Simulation summary

According to DFT-r2SCAN, Al1 B4 Sc3 (space group Pmmm) has a volume of the conventional unit cell of 97.28 Å³ and a number of formula units Z of 1.
According to PET-OMAD-S (machine-learned potential), Mg1 Se2 Zn1 (space group P3m1) has a cell volume V of 96.98 Å³ and a number of atoms in the cell of 4.